Simulation summary

## LaNb2Ge2 (I4/mmm)
r²SCAN, harmonic results
r2SCAN ratio of the top to the bottom of the first phonon gap (1 if gapless): 1
vibrational zero-point energy at the r²SCAN level: 31.2 meV/atom
vibrational entropy S<sub>vib</sub> at 298 K (r2SCAN): 163.0 J/(mol K)

## orthorhombic KNaReH<sub>9</sub> (No. 62)
DFT (r2SCAN) results
C<sub>v</sub>(50 K): 38 J/(mol K)
C<sub>v</sub>(100 K): 70 J/(mol K)
C<sub>v</sub>(200 K): 102 J/(mol K)
C<sub>v</sub>(298 K): 132 J/(mol K)
C<sub>v</sub>(600 K): 200 J/(mol K)
C<sub>v</sub>(1000 K): 248 J/(mol K)

## orthorhombic Ca<sub>2</sub>CuSb<sub>2</sub> (No. 36)
r²SCAN+rVV10 results
E_above_hull: 96 meV/atom
cohesive energy (E<sub>coh</sub>): 3.64 eV per atom
density of states at the Fermi level: 0.51 per eV per atom
bare Sommerfeld coefficient: 6.00 mJ/(mol K²)
density ρ: 4.83 g cm⁻³
formation enthalpy with spin-orbit coupling: -0.815 eV per atom

## rhombohedral Ag<sub>6</sub>MnF<sub>12</sub> (No. 148)
r²SCAN+U results
E_above_hull: 7 meV/atom
density of states at the Fermi level: 0.40 per eV per atom
bare Sommerfeld coefficient: 18.1 mJ/(mol K²)
density ρ: 5.59 g cm⁻³

## orthorhombic BiNiTe (No. 31)
DFT (r2SCAN) results
E_above_hull: 0.0 meV/atom
cohesive energy (E<sub>coh</sub>): 3.23 eV per atom
density of states at the Fermi level: 0.61 per eV per atom
bare Sommerfeld coefficient: 4.29 mJ/(mol K²)
density ρ: 9.38 g cm⁻³
formation enthalpy with spin-orbit coupling: -0.127 eV per atom

## Se-Ge-As glass (14 at.% Ge and 8 at.% As, balance Se)
r²SCAN+rVV10 results
remark: a learned potential made the glass
phonon entropy at 300 K: 5.04 k_B per atom
phonon zero-point energy: 26.8 meV/atom

## orthorhombic ordered Mg<sub>2</sub>Ga<sub>0.5</sub>Al<sub>0.5</sub> (No. 38)
DFT (r2SCAN) results
E_above_hull: 64 meV/atom
cohesive energy (E<sub>coh</sub>): 2.24 eV per atom
density of states at the Fermi level: 0.35 per eV per atom
bare Sommerfeld coefficient: 2.46 mJ/(mol K²)
density ρ: 2.70 g cm⁻³

## monoclinic Y<sub>4</sub>Si<sub>7</sub> (No. 12)
DFT (r2SCAN) results
E_above_hull: 68 meV/atom
cohesive energy (E<sub>coh</sub>): 5.10 eV per atom
density of states at the Fermi level: 0.44 per eV per atom
bare Sommerfeld coefficient: 11.4 mJ/(mol K²)
density ρ: 4.15 g cm⁻³

## hexagonal AlTiSiN (No. 186)
PBEsol+DMFT results
electronic specific heat coefficient: 6.568 mJ/(mol K²)

## Zr5RuRh4 (P4/mmm)
DFT (r2SCAN) results
E_above_hull: 62 meV/atom
cohesive energy (E<sub>coh</sub>): 6.43 eV per atom
density of states at the Fermi level: 0.84 per eV per atom
bare Sommerfeld coefficient: 19.9 mJ/(mol K²)
density ρ: 9.15 g cm⁻³

## TaV2N (C2/m), (010) surface, 8.7 Å film
PBEsol+DMFT results
electronic specific heat coefficient: 7.976 mJ/(mol K²)

## monoclinic WNi<sub>4</sub> (No. 12)
PBEsol+DMFT results
electronic specific heat coefficient: 51.50 mJ/(mol K²)

## orthorhombic Ca<sub>3</sub>Mg<sub>2</sub>In<sub>2</sub> (No. 71)
DFT (r2SCAN) results
E_above_hull: 43 meV/atom
cohesive energy (E<sub>coh</sub>): 2.42 eV per atom
density of states at the Fermi level: 0.41 per eV per atom
bare Sommerfeld coefficient: 6.72 mJ/(mol K²)
density ρ: 3.26 g cm⁻³

## V4CoRh4 (I4/mmm)
DFT (r2SCAN) results
E_above_hull: 104 meV/atom
cohesive energy (E<sub>coh</sub>): 5.31 eV per atom
density of states at the Fermi level: 0.89 per eV per atom
bare Sommerfeld coefficient: 18.81 mJ/(mol K²)
density ρ: 9.42 g cm⁻³

## CoNb2S6 (P-1)
r²SCAN+rVV10 results
C<sub>v</sub>(50 K): 33.3 J/(mol K)
C<sub>v</sub>(100 K): 93.6 J/(mol K)
C<sub>v</sub>(200 K): 169.2 J/(mol K)
C<sub>v</sub>(298 K): 196.2 J/(mol K)
C<sub>v</sub>(600 K): 216.9 J/(mol K)
C<sub>v</sub>(1000 K): 221.4 J/(mol K)

## rhombohedral Y<sub>3</sub>AgAl<sub>8</sub> (No. 160)
DFT (r2SCAN) results
E_above_hull: 108 meV/atom
cohesive energy (E<sub>coh</sub>): 4.04 eV per atom
density of states at the Fermi level: 0.50 per eV per atom
bare Sommerfeld coefficient: 14.2 mJ/(mol K²)
density ρ: 4.15 g cm⁻³

## tetragonal MoIr (No. 123)
DFT (r2SCAN) results
E_above_hull: 22 meV/atom
cohesive energy (E<sub>coh</sub>): 6.69 eV per atom
density of states at the Fermi level: 0.45 per eV per atom
bare Sommerfeld coefficient: 2.12 mJ/(mol K²)
density ρ: 16.22 g cm⁻³
formation enthalpy with spin-orbit coupling: -0.317 eV per atom

## monoclinic Cu<sub>6</sub>Zn<sub>5</sub>Ge (No. 10)
DFT (r2SCAN) results
E_above_hull: 44 meV/atom
cohesive energy (E<sub>coh</sub>): 2.93 eV per atom
density of states at the Fermi level: 0.24 per eV per atom
bare Sommerfeld coefficient: 6.8 mJ/(mol K²)
density ρ: 8.54 g cm⁻³

## orthorhombic C<sub>3</sub>H<sub>3</sub>F<sub>3</sub>NNaO<sub>3</sub>S (No. 62)
r²SCAN+rVV10 results
C<sub>v</sub>(50 K): 66 J/(mol K)
C<sub>v</sub>(100 K): 118 J/(mol K)
C<sub>v</sub>(200 K): 177 J/(mol K)
C<sub>v</sub>(298 K): 214 J/(mol K)
C<sub>v</sub>(600 K): 284 J/(mol K)
C<sub>v</sub>(1000 K): 324 J/(mol K)

## tetragonal Al<sub>4</sub>Ni<sub>3</sub>Ag (No. 115)
PBEsol+DMFT results
electronic specific heat coefficient: 9.256 mJ/(mol K²)

## hexagonal BaSr<sub>2</sub>Sn<sub>6</sub> (No. 191)
DFT (r2SCAN) results
E_above_hull: 127 meV/atom
cohesive energy (E<sub>coh</sub>): 3.31 eV per atom
density of states at the Fermi level: 0.42 per eV per atom
bare Sommerfeld coefficient: 8.82 mJ/(mol K²)
density ρ: 5.54 g cm⁻³
formation enthalpy with spin-orbit coupling: -0.510 eV per atom

## cubic Pd<sub>3</sub>In<sub>8</sub>Ga (No. 221)
DFT (r2SCAN) results
E_above_hull: 0.0 meV/atom
cohesive energy (E<sub>coh</sub>): 3.24 eV per atom
density of states at the Fermi level: 0.36 per eV per atom
bare Sommerfeld coefficient: 10.1 mJ/(mol K²)
density ρ: 8.11 g cm⁻³

## hexagonal Y<sub>3</sub>Mg<sub>3</sub>IrCuGa (No. 174)
DFT (r2SCAN) results
E_above_hull: 10 meV/atom
cohesive energy (E<sub>coh</sub>): 3.99 eV per atom
density of states at the Fermi level: 0.75 per eV per atom
bare Sommerfeld coefficient: 15.93 mJ/(mol K²)
density ρ: 5.68 g cm⁻³
formation enthalpy with spin-orbit coupling: -0.501 eV per atom

## AgZn(s)
DFT (r2SCAN) results
volume change on formation from the elements: -2.30 %
formation energy (E<sub>form</sub>): -5.98 kJ/mol
E(compound) − E(competing phases): -0.40 kJ/mol
Young's modulus: 63.000 GPa
volume modulus of elasticity: 107.6 GPa
shear modulus: 22.5 GPa

## tetragonal Sr<sub>2</sub>CuRhO<sub>6</sub> (No. 87)
DFT (r2SCAN) results
C<sub>v</sub>(50 K): 38 J/(mol K)
C<sub>v</sub>(100 K): 99 J/(mol K)
C<sub>v</sub>(200 K): 174 J/(mol K)
C<sub>v</sub>(298 K): 208 J/(mol K)
C<sub>v</sub>(600 K): 237 J/(mol K)
C<sub>v</sub>(1000 K): 245 J/(mol K)

## CaMgZnGa2 (I-4m2)
DFT (r2SCAN) results
E_above_hull: 31 meV/atom
cohesive energy (E<sub>coh</sub>): 2.57 eV per atom
density of states at the Fermi level: 0.43 per eV per atom
bare Sommerfeld coefficient: 5.10 mJ/(mol K²)
density ρ: 4.37 g cm⁻³

## hexagonal Zr<sub>6</sub>NiSe<sub>2</sub> (No. 189)
PBEsol+DMFT results
electronic specific heat coefficient: 12.384 mJ/(mol K²)

## monoclinic In<sub>3</sub>Ga<sub>2</sub>Bi<sub>2</sub> (No. 12)
r²SCAN+rVV10 results
E_above_hull: 86 meV/atom
cohesive energy (E<sub>coh</sub>): 2.66 eV per atom
density of states at the Fermi level: 0.41 per eV per atom
bare Sommerfeld coefficient: 6.79 mJ/(mol K²)
density ρ: 7.79 g cm⁻³
formation enthalpy with spin-orbit coupling: 0.068 eV per atom

## LuTaP2 (P63/mmc)
r²SCAN, harmonic, at constant volume results
lattice specific heat at 298 K in the harmonic approximation (r2SCAN): 89.2 J/(mol K)

## tetragonal TaZnAl<sub>2</sub> (No. 139)
DFT (r2SCAN) results
E_above_hull: 88 meV/atom
cohesive energy (E<sub>coh</sub>): 4.38 eV per atom
density of states at the Fermi level: 0.36 per eV per atom
bare Sommerfeld coefficient: 3.44 mJ/(mol K²)
density ρ: 7.99 g cm⁻³
formation enthalpy with spin-orbit coupling: -0.224 eV per atom

## beta-barium orthotitanate (Ba2TiO4)
DFT (r2SCAN) results
50 K vibrational entropy: 23.1 J/(mol K)
100 K vibrational entropy: 66.5 J/(mol K)
200 K vibrational entropy: 139.3 J/(mol K)
298 K vibrational entropy: 193.2 J/(mol K)
600 K vibrational entropy: 301.7 J/(mol K)
1000 K vibrational entropy: 387.8 J/(mol K)
observed: standard entropy 47 cal/(mol K) (298.16 K, low-temperature calorimetry)

## rhombohedral ordered Hf<sub>0.25</sub>Zr<sub>0.75</sub>Ru (No. 166)
DFT (r2SCAN) results
E_above_hull: 0.0 meV/atom
cohesive energy (E<sub>coh</sub>): 6.83 eV per atom
density of states at the Fermi level: 0.22 per eV per atom
bare Sommerfeld coefficient: 1.02 mJ/(mol K²)
density ρ: 10.34 g cm⁻³
formation enthalpy with spin-orbit coupling: -0.757 eV per atom